1. Sr7Bi3N2 (space group Cmmm): r²SCAN+rVV10 energy above hull (E_hull) 67 meV/atom, energy of cohesion 3.60 eV per atom, density of states at the Fermi level 0.50 per eV per atom, γ_band 14.2 mJ/(mol K²), calculated density 5.94 g cm⁻³, heat of formation with spin-orbit effects included -1.030 eV per atom